DFT results

At the r2SCAN meta-GGA level, HfTiRu₂ [P4/mmm] shows a density of 11.34 g/cm³, an energy above competing phases of 40 meV/atom, a cohesive energy of 6.72 eV/atom and a states at Fermi level of 0.21 per eV per atom.
At the r²SCAN+rVV10 level, amorphous Ta₀.₇₇La₀.₁₂Al₀.₁₁O₂.₂₇ (remark: a learned potential made the glass) shows a density of 7.11 g/cm³.
According to r2SCAN meta-GGA, CaSi₆N₈ [Imm2] has a density of 3.03 g/cm³.
At the r²SCAN+rVV10 level, amorphous O₀.₆₂₅Al₀.₂₅Ti₀.₁₂₅ (remark: a learned potential made the glass) shows a density of 3.47 g/cm³.
According to r²SCAN+rVV10, amorphous Bi₀.₅₂Ta₀.₄₈O₁.₉₈ (remark: a learned potential made the glass) has a density of 8.317 g/cm³, a Young's modulus of 63.602 GPa, a mean coordination of the cations of 5.706, a mean bond length of 2.150 Å and a formation energy of -2.316 eV/atom.
At the r²SCAN+rVV10 level, amorphous SiSrOxNy (Si:Sr = 84:16, O:N = 26:74) (remark: a learned potential made the glass) shows a density of 3.18 g/cm³.
At the r2SCAN meta-GGA level, epsilon-Fe₃C shows a density of 7.33 g/cm³, an energy above competing phases of 149 meV/atom, a cohesive energy of 5.25 eV/atom and a states at Fermi level of 0.57 per eV per atom. Experiment gives Fe3C (cementite, Pnma) a density of 7.66 g/cm³ (specific gravity, phase in cast iron).
At the vdW-DF-cx level, KSbTeSe [Pbcm] shows a density of 4.72 g/cm³.
According to r2SCAN meta-GGA, K₂Na₂ZnP₂ [R3̄m] has a density of 2.02 g/cm³, an energy above competing phases of 47 meV/atom and a cohesive energy of 2.21 eV/atom.
At the r2SCAN meta-GGA level, Na8HfO6 [R-3] shows a density of 4.00 g/cm³, an energy above competing phases of 54 meV/atom and a cohesive energy of 4.03 eV/atom.
According to r2SCAN meta-GGA, 10H-SiC [P3m1] has a density of 3.23 g/cm³, an energy above competing phases of -294 meV/atom and a cohesive energy of 6.44 eV/atom. In experiments on SiC (2H wurtzite, P63mc), the density is 3.2 g/cm³ (single crystal, X-ray density, X-ray diffraction). In experiments on SiC (3C, F-43m), the cohesive energy is 1239.9 kJ/mol (298 K, enthalpy of atomisation from thermochemical data).
According to r²SCAN+rVV10, Pd₉S [I4/mmm] (spin polarization neglected) has a density of 10.65 g/cm³, a cohesive energy of 4.36 eV/atom and a states at Fermi level of 1.575 per eV per atom.
At the r2SCAN meta-GGA level, NaReF6 [P42/mcm] shows a density of 4.99 g/cm³, an energy above competing phases of -28 meV/atom and a cohesive energy of 4.31 eV/atom.
According to r²SCAN+rVV10, La₂SnO₄ [P3₁] has a density of 5.67 g/cm³, an energy above competing phases of 197 meV/atom and a cohesive energy of 6.27 eV/atom.
At the r2SCAN meta-GGA level, SrCa3Ir2Ag2N2 [Pmma] shows a density of 6.934 g/cm³, a mean distance to the nearest neighbour of 2.398 Å, a lattice constant a of 7.295 Å, a lattice constant b of 7.537 Å and a lattice constant c of 7.283 Å.
At the r2SCAN meta-GGA level, Ag₄Au₂TaNbSe₇S [Pm] shows a density of 6.025 g/cm³, a mean distance to the nearest neighbour of 2.496 Å, a lattice constant a of 5.994 Å, a lattice constant b of 8.741 Å, a lattice constant c of 8.860 Å and a β of the conventional cell of 90.94 °.
At the r2SCAN meta-GGA level, BaRu₆Rh₆Si₆ [R3̄m] (spin polarization neglected) shows a density of 8.69 g/cm³, a cohesive energy of 5.85 eV/atom and a states at Fermi level of 0.689 per eV per atom.
At the r²SCAN+rVV10 level, amorphous Ti₀.₅₈Zr₀.₂₆Ta₀.₁₆O₂.₀₈ (remark: a learned potential made the glass) shows a density of 5.105 g/cm³, a Young's modulus of 127.453 GPa, a mean coordination of the cations of 5.938, a mean bond length of 2.004 Å and a formation energy of -3.338 eV/atom.
According to r2SCAN meta-GGA, La2Sc2O [P4/mmm] has a density of 5.27 g/cm³, an energy above competing phases of 3 meV/atom, a cohesive energy of 5.03 eV/atom and a states at Fermi level of 0.65 per eV per atom.
At the r²SCAN+rVV10 level, Dy₂(CN₂)₃ [C2/m] shows a density of 5.37 g/cm³ and an energy above competing phases of -222 meV/atom.
At the r²SCAN+U level, Magnéli phase V₉O₁₇ shows a density of 4.65 g/cm³ and an energy above competing phases of 2 meV/atom.
According to r²SCAN+rVV10, Hf₂SnO₅ [P2₁/c] has a density of 8.95 g/cm³, an energy above competing phases of 26 meV/atom and a cohesive energy of 7.12 eV/atom.
According to r²SCAN+rVV10, amorphous In₀.₆₆Mg₀.₁₉Sn₀.₁₅O₁.₄₈ (remark: a learned potential made the glass) has a density of 6.304 g/cm³, a Young's modulus of 119.871 GPa, a mean coordination of the cations of 5.504, a mean bond length of 2.125 Å and a formation energy of -1.956 eV/atom.
At the r2SCAN meta-GGA level, Sn₅Ge₄ [R3̄m] shows a density of 5.66 g/cm³, an energy above competing phases of 136 meV/atom, a cohesive energy of 3.40 eV/atom and a states at Fermi level of 0.16 per eV per atom.